Ni2ZnGe [P4/mmm] by r²SCAN → resistivity times mean free path along worst axis 8.18 ×10⁻¹⁶ Ω m²
Mo7Ta [P4/mmm, no. 123] by GGA-PBEsol → lowest optical phonon at the zone centre (negative if imaginary) 137.4 cm⁻¹
AlBiS2 [C2/c] by r²SCAN → energy of formation -0.89 eV/atom
Cl2H6N2Zn [Ima2, no. 46] by r²SCAN+rVV10 → energy above hull 0.0 meV/atom, cohesive energy 3.31 eV/atom, density 2.24 g/cm³; vs measured: Cl2H6N2Zn (orthorhombic, Imma): density = 2.1 g/cm³